Computed values

compound	space group	theory	remark	magnetic moment [μB/formula unit]
orthopyroxene GeMnO3	-	vdW-DF2	in its own antiferromagnetic order	0.00
KNaO6TaW	R-3m, no. 166	r²SCAN	-	0.00
Ti8O15	C2/m	r²SCAN	-	0.00
B4Os4Th	P4_2/n, no. 86	r²SCAN	-	0.00
AsCu4Pt5	P-1, no. 2	r²SCAN	-	0.00
pyrochlore La2O7Ti2	-	r²SCAN	-	0.00
ClLi7N2	R-3m, no. 166	HSE	-	0.00
Ge2NpRu2	I4/mmm, no. 139	HISS	other calculations of this phase find no net moment	3.97
Be2MgMnTe4	I-42m, no. 121	r2SCAN+rVV10	-	0.00
Cu2Pd10ReTi3	Pmmm, no. 47	GGA-PBEsol	another spin order may be lower	3.61
LaCo4B4	P42/n	r²SCAN	-	3.00
Gd5ScTeO12	P1	r²SCAN	another spin order may be lower	35.00